1. KMgP (P4/nmm): LAK conventional cell volume 147.4 Å³, number of atoms in the cell 6, volume per atom 24.56 Å³